Calculated properties

With r²SCAN and HSE06, we obtain for rhombohedral InCuF6 [#148] an electronic contribution to the dielectric constant of 2.83, an ionic contribution to the dielectric constant of 3.34, a real part of the refractive index of 1.68, a birefringence of 0.042, a normal-incidence reflectance below the band gap of 0.065 and a clamped-ion polarisability of 9.04 Å³ per formula unit. With HSE06, we obtain for tetragonal NbNiO4 [#109] an electronic contribution to the dielectric constant of 7.16, a real part of the refractive index of 2.68, a birefringence of 0.583, a normal-incidence reflectance below the band gap of 0.208 and a clamped-ion polarisability of 10.3 Å³ per formula unit. With HSE06, we obtain for orthorhombic CuLaBaSe3 [#62] an electronic contribution to the dielectric constant of 6.21, a real part of the refractive index of 2.49, a birefringence of 0.150, a normal-incidence reflectance below the band gap of 0.183 and a clamped-ion polarisability of 25.1 Å³ per formula unit. Calculations on rhombohedral YNaSe2 [#166] with r²SCAN and r²SCAN+rVV10 yield an electronic contribution to the dielectric constant of 5.42, an ionic contribution to the dielectric constant of 7.03, a real part of the refractive index of 2.33, a birefringence of 0.284, a normal-incidence reflectance below the band gap of 0.159 and a clamped-ion polarisability of 14.3 Å³ per formula unit. With r²SCANh, we obtain for hexagonal LaCsO2 [#194] an electronic contribution to the dielectric constant of 3.67, a frequency of the softest optical mode at the Brillouin-zone center of 34 cm-1 and a max. Gamma-point phonon frequency (incl. LO/TO splitting) of 459 cm-1. With r2SCAN, we obtain for NASICON-type AgHf2P3O12 an electronic contribution to the dielectric constant of 2.94, an ionic contribution to the dielectric constant of 9.13, a real part of the refractive index of 1.72, a birefringence of 0.036, a normal-incidence reflectance below the band gap of 0.069 and a clamped-ion polarisability of 24.0 Å³ per formula unit. Calculations on orthorhombic AlYTe3 [#40] with r²SCAN and r²SCAN+rVV10 yield an electronic contribution to the dielectric constant of 6.66, an ionic contribution to the dielectric constant of 3.67, a real part of the refractive index of 2.58, a birefringence of 0.392, a normal-incidence reflectance below the band gap of 0.195 and a clamped-ion polarisability of 28.2 Å³ per formula unit. With HSE06, we obtain for Tl6SCl4 [P4/mnc] an electronic contribution to the dielectric constant of 5.99, a real part of the refractive index of 2.45, a birefringence of 0.146, a normal-incidence reflectance below the band gap of 0.176 and a clamped-ion polarisability of 47.2 Å³ per formula unit. Calculations on orthorhombic MoWS4 [#38] with HSE06 yield an electronic contribution to the dielectric constant of 10.6, a real part of the refractive index of 3.25, a birefringence of 1.426, a normal-incidence reflectance below the band gap of 0.280 and a clamped-ion polarisability of 20.0 Å³ per formula unit. Calculations on orthorhombic PdSr2O3 [#71] with r2SCAN (remark: has imaginary modes) yield an electronic contribution to the dielectric constant of 5.07, a real part of the refractive index of 2.25, a birefringence of 0.296, a normal-incidence reflectance below the band gap of 0.148, a clamped-ion polarisability of 12.4 Å³ per formula unit and a maximum polar LO phonon wavenumber of 724 cm-1. With HSE06, we obtain for tetragonal VTiO4 [#109] an electronic contribution to the dielectric constant of 6.84, a real part of the refractive index of 2.61, a birefringence of 0.034, a normal-incidence reflectance below the band gap of 0.200 and a clamped-ion polarisability of 9.59 Å³ per formula unit. With HSE06, we obtain for Ba2ZnGe2O7 [P-421m] an electronic contribution to the dielectric constant of 2.98, a real part of the refractive index of 1.73, a birefringence of 0.013, a normal-incidence reflectance below the band gap of 0.071 and a clamped-ion polarisability of 18.5 Å³ per formula unit. As measured, Ba2ZnGe2O7 (P-421m) has a refractive index of 1.752 (at 589 nm, middle principal value). With r²SCAN+U and HSE06, we obtain for monoclinic NaGe2VO6 [#15] an electronic contribution to the dielectric constant of 3.39, an ionic contribution to the dielectric constant of 5.68, a real part of the refractive index of 1.84, a birefringence of 0.056, a normal-incidence reflectance below the band gap of 0.087 and a clamped-ion polarisability of 12.2 Å³ per formula unit. Calculations on tetragonal MgBaAsF [#129] with r2SCAN yield an electronic contribution to the dielectric constant of 5.48, an ionic contribution to the dielectric constant of 8.02, a real part of the refractive index of 2.34, a birefringence of 0.333, a normal-incidence reflectance below the band gap of 0.161 and a clamped-ion polarisability of 13.3 Å³ per formula unit. With r²SCAN and r²SCAN+rVV10, we obtain for orthorhombic RbGeBr3 [#33] an electronic contribution to the dielectric constant of 4.06, an ionic contribution to the dielectric constant of 5.12, a real part of the refractive index of 2.01, a birefringence of 0.052, a normal-incidence reflectance below the band gap of 0.113 and a clamped-ion polarisability of 20.4 Å³ per formula unit. With r2SCAN, we obtain for KSmP2S6 [P21] an electronic contribution to the dielectric constant of 4.70, an ionic contribution to the dielectric constant of 3.45, a real part of the refractive index of 2.17, a birefringence of 0.092, a normal-incidence reflectance below the band gap of 0.136 and a clamped-ion polarisability of 32.2 Å³ per formula unit.